Calculated properties

Formula; Space group; Method; Remark; net spin moment [Bohr magnetons per atom]; expt.
RbV2OTe2; P4/mmm; r²SCAN+rVV10; -; 0.00; -
Li9NS3; Pm-3m; r2SCAN; -; 0.00; -
L12 TiPt3; Pm-3m; r2SCAN; -; 0.00; -
Cs2Ag2GeS4; P2/c; r2SCAN; -; 0.00; -
NaBS2O8; I-4; r2SCAN; -; 0.00; -
CsTlO2; R-3m; r2SCAN; -; 0.00; -
silver bismuth disulfide; Fd-3m; r²SCAN+D4; -; 0.00; -
YRhP; Pnma; BEEF-vdW; -; 0.00; -
bismuth orthoborate; Pna21; r2SCAN; -; 0.00; -
Ag5AlO2; P-3m1; r2SCAN; -; 0.00; -
ordered PbTe0.5Se0.5; R-3m; LDA; -; 0.00; -
zinc metagermanate ilmenite; -; r2SCAN; -; 0.00; -
cobalt ludwigite (Co3O2(BO3)); -; r²SCAN+rVV10; -; 0.33; -
KSr2Ta3O10; Amm2; HSE06; -; 0.00; -
magnesium azide; Fd-3m; r2SCAN; -; 0.00; -
RbKSiF6; F-43m; r2SCAN; -; 0.00; -
Ge3(BO3)4; I-43d; r2SCAN; -; 0.00; -
Cs2LiInBi2; Ibam; PBE; -; 0.00; -
LiBaIn3; I-4m2; r2SCAN; -; 0.00; -
PbTiS2; R-3m; PBEsol; -; 0.00; -
Pt6Ga2Al7; R-3; LDA; -; 0.00; -
NaCuMn3Se4; Pmn21; r2SCAN; -; 0.00; -
ordered K0.5Na0.5NbO3; Imm2; r2SCAN; -; 0.00; -
BaLu4Rh5; P4/mmm; PBE; -; 0.00; -
RaBaHf2O6; P63/mmc; HSE06; -; 0.00; -
Ti2PTe2; R-3m; r²SCAN+D3; -; 0.00; -
dicalcium nitride; P-3m1; r2SCAN; -; 0.00; -
EuMnB4; Cmmm; r2SCAN; the magnetic order is undecided; 0.00; -
manganese orthostannate; Imma; r²SCAN+U; -; 0.00; Mn2SnO4 (spinel, Fd-3m): saturation moment per atom = 0.0543 μB (magnetisation)
ordered NaCd0.5Zn0.5Sb; P21/m; PBE; -; 0.00; -
LiCuBeGe; F-43m; r2SCAN; -; 0.00; -
CoPtBe2; Fm-3m; r2SCAN; -; 0.00; -